DFT results

triclinic C18H26 (space group P-1, #2) | r2SCAN+rVV10 | electron effective mass at 14° from the normal to the ab plane: 0.92 m_0 | effective mass of electrons at an angle of 14° to the normal of the (100) plane: 3.5 m_0 | electron effective mass m_e* (17° off the b-axis): 7.6 m_0